Calculations on MnFe₈Pt₂Ni (Pmm2, orthorhombic) with PET-OMat-S (machine-learned potential) yield a volume of the conventional unit cell of 148.3 Å³ and a number of atoms in the cell of 12.